[r2SCAN] BaPbAl4O8 (Pm): volume of the unit cell (Z = 1) = 204.0 Å³
[HSE06] Sc2Ru2Al (Immm): volume of the unit cell = 174.9 Å³, number of formula units Z = 2